crystal, space group, theory, result
Au4CuZnGa2, P4/mmm, DFT-PBEsol, cell volume V 124.9 Å³; number of formula units Z 1
CrInO4, P-3m1, DFT-PBEsol, cell volume V (12 atoms) 192.8 Å³; volume per atom 16.06 Å³
ZrHfO4, Cmmm, DFT-PBE, cell volume V 153.0 Å³; number of formula units Z 2; volume per atom 12.75 Å³
YAgSe2, P-421m, DFT (LDA), cell volume V 182.2 Å³; number of atoms in the cell 8
AlGaN2, P3m1, DFT (LDA), cell volume V 42.81 Å³; number of formula units Z 1
Zr4S6SeTe, P3m1, r2SCAN+rVV10, cell volume V (12 atoms) 289.9 Å³
ZnSnAsSb, R3m, DFT-PBEsol, "cell volume V (hexagonal axes, 12 atoms) 332.7 Å³; volume per atom 27.72 Å³"
CuAlF4, P-43m, SevenNet-l3i5 (machine-learned potential), cell volume V 85.81 Å³; number of atoms in the cell 6
YIrRh2C, P4/mmm, PET-OMat-S (machine-learned potential), cell volume V (Z = 1) 73.43 Å³
La2Al4SnSi3, Amm2, mBEEF, cell volume V 405.8 Å³; number of formula units Z 2
NbIr3, Pm-3m, rev-vdW-DF2, cell volume V (Z = 1) 60.00 Å³
Al2GeS, Pna21, DFT-r2SCAN, cell volume V (Z = 4) 350.1 Å³; volume per atom 21.88 Å³